Simulation summary

formula  symmetry  case  functional  result
tetragonal RhCrTi₂  P4/mmm, tetragonal  (001)-oriented surface, Ti termination above Cr and, on the other side, Rh termination above Ti  r²SCAN  averaged surface energy E_surf 2.37 J/m2; isotropic part of the mean tensile surface stress 0.6 N/m
Ba3Lu2O7  I4/mmm  (105) surface, ending in 4 O (out of 5 O) over Ba and, on the other side, ending in O (out of 5 O) over Ba  r²SCAN  averaged surface energy E_surf 0.83 J/m2; isotropic part of the mean tensile surface stress 0.2 N/m
rhombohedral Ni₃O₈  R-3, rhombohedral  (10-11)-oriented surface, 2 O termination above 2 Ni and, on the other side, 2 O termination above Ni  r²SCAN  averaged surface energy E_surf 0.83 J/m2; isotropic part of the mean tensile surface stress 1.2 N/m
CaCu2O4  I41/a  (110) surface, ending in half a plane of Ca over O  r²SCAN  averaged surface energy E_surf 1.48 J/m2; height of occupied surface states above the valence-band maximum (VBM) 0.67 eV; isotropic part of the mean tensile surface stress 1.4 N/m
C1b NiMnSb  -  (100)-oriented surface, half a layer of Ni termination above MnSb  r²SCAN  averaged surface energy E_surf 1.45 J/m2; isotropic part of the mean tensile surface stress 0.6 N/m
Zr3Ru4Sb  R-3m  (01-12) surface, ending in ZrSb over 2 Ru and, on the other side, ending in 2 Ru over 2 Zr  r²SCAN  averaged surface energy E_surf 2.11 J/m2; isotropic part of the mean tensile surface stress 2.6 N/m
tetragonal ZnAu₂AgMg₂Sc₂  P-4m2, tetragonal  (101)-oriented surface, half a layer of AgZn termination above 2 Sc and, on the other side, half a layer of AgZn termination above 2 Mg  r²SCAN  averaged surface energy E_surf 1.27 J/m2; isotropic part of the mean tensile surface stress 1.3 N/m
orthorhombic CdYbNa₂Sb₂  Pmc2₁, orthorhombic  (011)-oriented surface, Na termination above Sb and, on the other side, Na termination above Yb  r2SCAN+rVV10  averaged surface energy E_surf 0.63 J/m2; isotropic part of the mean tensile surface stress 0.0 N/m
tetragonal CrTi₄Si₃  I4/mcm, tetragonal  (110)-oriented surface, half a layer of Ti termination above Si and, on the other side, half a layer of Ti termination above Cr₂Si₂  r²SCAN  averaged surface energy E_surf 2.40 J/m2; isotropic part of the mean tensile surface stress 1.0 N/m
FePd7  Fm-3m  (100) surface, ending in 4 Pd over FePd3 and, on the other side, ending in FePd3 over 4 Pd  r²SCAN  averaged surface energy E_surf 1.77 J/m2; isotropic part of the mean tensile surface stress 1.8 N/m
orthorhombic CoYbC₂  Amm2, orthorhombic  (111)-oriented surface, C termination above C and Yb and, on the other side, Co termination above Yb  r²SCAN  averaged surface energy E_surf 1.61 J/m2; isotropic part of the mean tensile surface stress -0.4 N/m
trigonal NiZnSrF₆  P-31c, trigonal  (10-11)-oriented surface, F termination above F and Zn and, on the other side, F termination above F and Ni  r2SCAN+U  averaged surface energy E_surf 0.71 J/m2; height of occupied surface states above the valence-band maximum (VBM) 0.36 eV; surface LUMO depth below the bulk conduction band minimum 1.12 eV; isotropic part of the mean tensile surface stress 0.4 N/m
Cu3NbTe3Se  R3m  (0001) surface, ending in Nb over Te3Se and, on the other side, ending in 3 Cu over Te3Se  r2SCAN+rVV10  averaged surface energy E_surf 0.77 J/m2; isotropic part of the mean tensile surface stress 0.2 N/m
PrYbSe3  Cmcm  (001) surface, ending in Se over Yb and, on the other side, ending in PrSe over Se  r2SCAN+rVV10  averaged surface energy E_surf 0.86 J/m2; isotropic part of the mean tensile surface stress -0.6 N/m
cubic Fe₄NbTi  F-43m, cubic  (111)-oriented surface, 3 Fe termination above Nb and, on the other side, Ti termination above Fe  r²SCAN  averaged surface energy E_surf 2.67 J/m2; isotropic part of the mean tensile surface stress 1.3 N/m
orthorhombic calcium tin oxide  Imma, orthorhombic  (101)-oriented surface, Ca termination above 2 O and, on the other side, O termination above Sn₂O₂  r²SCAN  averaged surface energy E_surf 1.36 J/m2; height of occupied surface states above the valence-band maximum (VBM) 0.16 eV; surface LUMO depth below the bulk conduction band minimum 1.06 eV; isotropic part of the mean tensile surface stress 1.4 N/m
YRu4Sn6  I-42m  (110) surface, ending in RuSn over 2 Sn and, on the other side, ending in YRu2Sn2 over RuSn  r²SCAN  averaged surface energy E_surf 1.31 J/m2; isotropic part of the mean tensile surface stress 0.7 N/m
beta-V₄As₃  -  (001)-oriented surface, half a layer of V termination above As  r²SCAN  averaged surface energy E_surf 1.45 J/m2; isotropic part of the mean tensile surface stress 0.0 N/m
orthorhombic Sn₄NiLu  Cmmm, orthorhombic  (010)-oriented surface, half a layer of Sn termination above Ni and, on the other side, half a layer of Sn termination above Lu  r²SCAN  averaged surface energy E_surf 0.80 J/m2; isotropic part of the mean tensile surface stress 1.9 N/m
cubic tribarium diphosphide  Ia-3, cubic  (332)-oriented surface, Ba termination above Ba, half a layer of P, Ba₂P₂, Ba₃P₂ (out of Ba₅P₂) and Ba and, on the other side, 2 Ba (out of Ba₅P₂) termination above Ba, half a layer of P, Ba, 2 P and Ba  r2SCAN+rVV10  averaged surface energy E_surf 0.52 J/m2; height of occupied surface states above the valence-band maximum (VBM) 0.31 eV; surface LUMO depth below the bulk conduction band minimum 0.34 eV; isotropic part of the mean tensile surface stress 0.4 N/m
tetragonal Cu₄Zr₃Si₆  I4/mmm, tetragonal  (001)-oriented surface, half a layer of Si termination above Zr and, on the other side, half a layer of Si termination above 2 Cu  r²SCAN  averaged surface energy E_surf 1.88 J/m2; isotropic part of the mean tensile surface stress 2.0 N/m
Sr5Rh14B10  Fmmm  (001) surface, ending in 3 Rh over 2 B and Sr and, on the other side, ending in Sr over 2 B  r²SCAN  averaged surface energy E_surf 2.02 J/m2; isotropic part of the mean tensile surface stress -0.1 N/m